Calculations on InBP2 (#156) with MACE-MPA-0 (machine-learned potential) yield a unit cell volume (4 atoms) of 73.17 Å³ and a volume per atom of 18.29 Å³.
With PBEsol, we obtain for Sr2Te5Se (#35) a unit cell volume of 489.2 Å³ and a number of formula units Z of 2.
Calculations on CsAgH2 (#140) with r2SCAN+rVV10 yield a unit cell volume (16 atoms) of 352.0 Å³ and a volume per atom of 22.00 Å³.
With r2SCAN, we obtain for SrCdAs2O7 (#2) a unit cell volume (22 atoms) of 301.2 Å³.
With r2SCAN, we obtain for NaAlS2 (#156) a unit cell volume (Z = 1) of 93.02 Å³.
Calculations on Rb2TiI4Br2 (#12) with r2SCAN+rVV10 yield a unit cell volume of 656.6 Å³ and a number of atoms in the cell of 18.
Calculations on Co9AgSn2 (#164) with HSE06 (remark: doubtful) yield a unit cell volume of 167.6 Å³ and a number of atoms in the cell of 12.
With PET-OMat-S (machine-learned potential), we obtain for Ba2CoIn (R3m) a unit cell volume (hexagonal axes) of 494.5 Å³ and a number of formula units Z of 3.